First-principles data

DFT-LDA predicts that Pt$_{3}$S$_{2}$Se$_{2}$Te$_{2}$(010) (space group Cm) (7.7 Å thick layer) has a work function Φ of 5.4 eV.
HSE predicts that Hf$_{2}$MoSi$_{2}$Ti(100) (space group P2$_{1}$/m) (13.8 Å thick layer) has a work function Φ of 3.1 eV.
r²SCAN gives the (100) surface of ZrW2 (space group Fd-3m) (ending in half a plane of W over Zr) a work function Φ of 3.9 eV.
r²SCAN predicts that Ga$_{3}$Ni$_{2}$(11$\bar{2}$0) (space group P$\bar{3}$m1) (NSP calculation) has a work function Φ of 4.8 eV.
DFT-LDA predicts that CeCoSb$_{2}$(100) (space group P4/nmm) (8.6 Å thick layer) has a work function Φ of 4.1 eV.
r²SCAN gives the (100) surface of Ru2P (space group Pnma) (ending in Ru over Ru) a work function Φ of 4.6 eV.
r²SCAN predicts that AuCa$_{3}$(001) (space group Pnma) (outermost layer 2 Ca, subsurface Ca) has a work function Φ of 2.7 eV.
r²SCAN gives Al$_{3}$Ca$_{2}$Cu$_{2}$(001) (space group C2/m) (outermost layer half a layer of Al, subsurface Cu) a work function Φ of 3.8 eV.